Calculated properties

LiSeH [Ama2, orthorhombic] by DFT (r2SCAN) → energy offset between the first and second valence bands 0.59 eV
PtAs [P-3m1, trigonal] by DFT (r2SCAN) → elastic stiffness C11 192 GPa, elastic stiffness C12 123 GPa, elastic stiffness C13 102 GPa, elastic stiffness C33 161 GPa, elastic stiffness C44 39.5 GPa, elastic stiffness C14 17.7 GPa
InScB2N4 [P3m1, trigonal] by hybrid DFT (HSE06) → calculated bandgap energy 2.4 eV
SrSbO2Cl [P21/m] by DFT (r2SCAN) → cell volume per atom 21 Å³ per atom
Ag2SiO3 (silver metasilicate) [P2_12_12_1, orthorhombic] by HSE06 under pressure (with r²SCAN's cells and pressures) → derivative of the minimum direct HSE06 bandgap with respect to ln V 0.11 eV
Ta2WIr [Fm-3m, cubic] by DFT (PBEsol) → lowest optical-branch frequency at the BZ center (negative for an imaginary mode) 138.3 1/cm
VNi2Ru [I-4m2, tetragonal] by DFT (r2SCAN) → saturation magnetic polarisation J_s 0.19 T, spin polarization at the Fermi level -54 %
K2PdS2(100) slab [Immm, orthorhombic], 10.8 Å film by DFT (r2SCAN) → surface electron affinity χ 2.5 eV
Ag5VO4F2 [Amm2, orthorhombic] by hybrid DFT (HSE06) → calculated minimum direct band gap 2.33 eV, calculated band gap including spin-orbit coupling 1.97 eV
Sb2O3 (antimony(III) oxide) [Pccn, orthorhombic], negative charge carriers (e⁻) by HSE06 + spin-orbit coupling → (S²σ/τ)_max at T = 300 K 5.5 ×10¹⁰ W/(m K² s), (S²σ/τ)_max at T = 600 K 16 ×10¹⁰ W/(m K² s), (S²σ/τ)_max at T = 900 K 29 ×10¹⁰ W/(m K² s)
YMnSi [P4/nmm, tetragonal] by mBEEF → cell volume per atom 18 Å³ per atom
Sc2AlN3 [P2_1/m, monoclinic] by MS0 (remark: doubtful: it includes the strain energy of another functional's geometry) → formation enthalpy -1.7 eV/atom
TlSe2F9 [P-1] by r²SCAN+rVV10 → V_zz(Tl) 4.21 ×10²¹ V/m², EFG asymmetry (Tl) 0.91
MnIr3 [C2/m] by DFT (r2SCAN) → cell volume per atom 14 Å³ per atom
LaInO3(100) covered by KMgH3(110) by r²SCAN+rVV10 with HSE06 band edges → valence band offset E_v(KMgH3) − E_v(LaInO3) 0.787 eV, conduction band offset E_c(KMgH3) − E_c(LaInO3) 0.0537 eV
Sr2MgSb2 [Cmc2_1, orthorhombic], antimony self-interstitial (Sb_{i}) by r²SCAN+rVV10 with HSE06 band edges → (−1/0) CTL above the VBM 0.69 eV, (−1/0) CTL below the CBM 0.68 eV